First-principles data

When Ta$_2$B (I4/mcm) is calculated with r2SCAN, the cell volume is 162.7 Å³, the number of atoms in the cell is 12 and the volume per atom is 13.56 Å³.
We ran SevenNet-l3i5 (machine-learned potential) on SrZrO$_3$ (C2/c) and found that its cell volume is 641.6 Å³, its number of atoms in the cell is 40 and its volume per atom is 16.04 Å³.
We ran r2SCAN on ScCo$_{12}$B$_6$ (R$\bar{3}$m) and found that its unit-cell volume (hexagonal axes) is 546.6 Å³ and its number of formula units Z is 3.
When PtPb$_2$ (P31m) is calculated with PBE+D3(BJ), the unit cell volume (Z = 3) is 224.3 Å³.
We ran PBE on K$_6$ZnTe$_4$ (P6$_3$mc) and found that its unit-cell volume is 885.3 Å³, its number of atoms in the cell is 22 and its volume per atom is 40.24 Å³.
We ran r2SCAN+rVV10 on Co$_3$Ag$_2$Ru$_3$ (P3m1) (remark: not the ground state) and found that its conventional cell volume (8 atoms) is 107.4 Å³ and its volume per atom is 13.42 Å³.
When MgAg$_2$SiS$_4$ (I$\bar{4}$2m) is calculated with PBEsol, the unit-cell volume (Z = 2) is 337.4 Å³ and the volume per atom is 21.09 Å³.
When CaPbTi2O6 (P4/mmm) is calculated with LDA, the unit cell volume (10 atoms) is 114.0 Å³.
When KAgCrO$_4$ (P2$_1$/m) is calculated with r2SCAN, the unit cell volume is 230.9 Å³, the number of formula units Z is 2 and the volume per atom is 16.49 Å³.
When TaRh$_4$Zn$_2$ (Cmmm) is calculated with r2SCAN, the unit cell volume is 394.5 Å³, the number of atoms in the cell is 28 and the volume per atom is 14.09 Å³.
We ran r2SCANh on PbThO$_2$(TeO$_3$) (Cm) and found that its volume of the conventional unit cell is 268.3 Å³ and its number of formula units Z is 2.
When IrI2Br2 (C2/m, monoclinic) is calculated with r2SCAN+rVV10, the cell volume V is 1379 Å³ and the number of atoms in the cell is 40.
We ran vdW-DF-C09 on SrPbH$_4$ (P4/nmm) and found that its unit cell volume is 173.2 Å³ and its number of atoms in the cell is 12.
When SrCaS2O8 (P-3m1) is calculated with HSE06, the unit cell volume is 179.7 Å³ and the number of atoms in the cell is 12.
When Li$_2$PtS$_2$ (Immm) is calculated with r2SCAN+D4, the unit cell volume is 180.1 Å³, the number of formula units Z is 2 and the volume per atom is 18.01 Å³.
When SbCl3 (P63/m) is calculated with r2SCAN+rVV10, the conventional cell volume (8 atoms) is 210.6 Å³.
We ran GFN1-xTB (tight binding) on WNb2ReS8 (Pmm2, orthorhombic) (remark: doubtful: it relaxed to a cell whose proportions differ from the given one's by over 8%) and found that its unit cell volume (Z = 1) is 193.2 Å³ and its volume per atom is 16.10 Å³.
When PtCu (Pm$\bar{3}$m) is calculated with r2SCAN+SOC, the cell volume (2 atoms) is 26.73 Å³ and the volume per atom is 13.36 Å³.
We ran LDA on BiSbSTeSe (Cm) and found that its cell volume (Z = 4) is 547.7 Å³.
When Ag4Au8Si (Pmm2) is calculated with r2SCAN, the unit cell volume is 236.9 Å³ and the number of atoms in the cell is 13.
When GaSb$_3$O$_6$ (P$\bar{1}$) is calculated with r2SCAN+rVV10, the cell volume (Z = 2) is 331.4 Å³.
We ran HSE06+D3 on SrTiSiO$_5$ (C2/c) and found that its unit-cell volume is 378.6 Å³ and its number of formula units Z is 4.
We ran r2SCAN+rVV10 on CuTeSe (P213) and found that its unit cell volume (12 atoms) is 257.6 Å³.
We ran r2SCAN+SOC on TiCu4ZnAl2 (P4/mmm) and found that its cell volume V (Z = 1) is 105.2 Å³ and its volume per atom is 13.14 Å³.